Simulation summary

formula, space group, method, result
delafossite YCuO2, "R-3m, rhombohedral", PET-OMAD-S+D3(BJ) (machine-learned potential), "unit cell volume (hexagonal axes, Z = 3) 177.0 Å³; volume per atom 14.75 Å³"
CsH, "Pm-3m, cubic", r2SCAN+rVV10, unit cell volume (2 atoms) 53.30 Å³; volume per atom 26.65 Å³
ScNiRhGa, "F-43m, cubic", r2SCAN meta-GGA, conventional cell volume 228.5 Å³; number of formula units Z 4
C2/c clinoferrosilite (FeSiO3), -, PET-OMat-S (machine-learned potential), cell volume V (Z = 8) 471.9 Å³
SbAlPAs, Pmm2, GGA-PBEsol, unit cell volume 302.7 Å³; number of formula units Z 3
FeCo3Ni2, "P-62m, hexagonal", r2SCAN meta-GGA, unit-cell volume 64.68 Å³; number of formula units Z 1
Ba3SrSn2S8, C2, PET-OMat-S (machine-learned potential), conventional cell volume 856.4 Å³; number of formula units Z 2
AlGe8P, "Imm2, orthorhombic", B3LYP, unit cell volume (20 atoms) 470.4 Å³
In8Te2Se5S, "Pm, monoclinic", PBE+D3(BJ), cell volume V 491.8 Å³; number of formula units Z 1; volume per atom 30.74 Å³
AgAu2, P-3m1, r2SCAN meta-GGA, unit-cell volume 52.71 Å³; number of atoms in the cell 3
TaSi6C7, R3m, PET-OMat-S (machine-learned potential), unit-cell volume (hexagonal axes) 462.8 Å³; number of atoms in the cell 42
SrCa2MgAu4, "R-3m, rhombohedral", GGA-PBEsol, "volume of the conventional unit cell (hexagonal axes, 24 atoms) 545.3 Å³"